ZrTiO4 in P1, electrons | r2SCAN+SOC (remark: The electrons are so heavy that they may hop rather than move in bands, which the calculation assumes) | Seebeck coefficient (1e+18 cm⁻³ doping, 600 K) -775 uV/K | Seebeck coefficient (1e+19 cm⁻³ doping, 600 K) -577 uV/K | Seebeck coefficient (1e+20 cm⁻³ doping, 600 K) -378 uV/K | Seebeck coefficient (1e+21 cm⁻³ doping, 600 K) -179 uV/K
CsAuTe in Pmma | r2SCAN+SOC | intrinsic Seebeck coefficient along the a axis at 900 K -491 uV/K | Seebeck coefficient S_b of the undoped material at 900 K -134 uV/K | Seebeck coefficient S_c of the undoped material at 900 K -609 uV/K
3R-WS2 in R3m | r2SCAN+rVV10 | rms displacement of W along c at 298 K 0.076 Å | √⟨u_⊥c²⟩ of W at 298 K 0.055 Å | rms displacement of S along c at 298 K 0.080 Å | √⟨u_⊥c²⟩ of S at 298 K 0.069 Å
La3Zn3In2 in Cmcm | r2SCAN | atomic volume 26.0 Å^3/atom
MgSiB4 in P6/mmm, on the lattice of MgAlB4 | HSE12 | calculated band gap 0.00 eV
Bi5Al3Cl12 in R-3c | r2SCAN+rVV10 and r2SCAN | vibrational frequency with the highest IR intensity 497 cm^-1 | intensity of the strongest IR band 1120 km/mol | total infrared intensity 4700 km/mol | highest infrared-active longitudinal optical mode frequency 520 cm^-1
orthorhombic silicon(IV) selenide, As_Si | r2SCAN+rVV10 with HSE06 band edges | number of unpaired spins in charge state +1 0.00 | number of unpaired spins in charge state 0 1 | number of unpaired spins in charge state -1 0.00
CdSnSiO5 in C2/c, -2.4% strain along [001], no Poisson relaxation | PBEsol | lowest optical phonon frequency at Γ (imaginary shown as negative) 13.15 cm^-1 | mean high-frequency relative permittivity 3.845 | isotropically averaged refractive index n(λ → ∞) 1.961
Pt2Bi3Te in P-3m1 | r2SCAN+D4 | incompressibility 53 GPa
ordered YZn2Ga0.5Al1.5 in P-4m2 | r2SCAN | Im ε_inter at ħω = 3 eV 21 | Im ε_inter at ħω = 5 eV 6.9
In7Ga4 in P-6m2 | r2SCAN | unscreened plasma energy of the conduction electrons 6.15 eV | lowest unscreened intraband plasma energy over electric-field directions 6.07 eV | ħω of the lowest plasmon 11.77 eV | Q_LSP (−ε′/ε″) at 633 nm 1.7 | solar-weighted absorptance of an optically thick sample 13 % | VLT (10 nm film) 13 %
Ni2SnTe2 in P63/mmc | r2SCAN+rVV10 | atomic volume 20.7 Å^3/atom
RbSr2NpO6 in P21/c | HSE06 | calculated band gap 3.19 eV
CaCoIrAs2 in I-4m2, 193Ir Mössbauer effect | r2SCAN | Ir IS vs. Ir metal -0.50 mm/s
CdTiO3 (cadmium metatitanate) in Pmc21 | r2SCAN | E above hull 26 meV atom⁻¹ | energy of cohesion 5.38 eV atom⁻¹ | density 6.28 g/cm³ [experiment: CdTiO3 (orthorhombic, Pnma): density = 6.5 g/cm³ (298 K)]
KRuO4 (potassium tetraoxoruthenate(VII)) in I41/a, (1 0 0)-oriented surface, 8.5 Å thin film | PBEsol | γ_surf 0.23 J m-2